Calculated properties

crystal  space group  functional  maximum altermagnetic splitting ΔE_max [eV]  average AM spin splitting [eV]  stabilization energy of the best altermagnetic state over the best non-altermagnetic state [meV per magnetic atom]
PbNiO3 (lead nickelate)  R3c, No. 161  r2SCAN+U  0.22  0.037  13.0